Calculated properties

Ti14W4B4C17 in R-3m / r2SCAN / unit cell volume (hexagonal axes, 117 atoms) 1152 Å³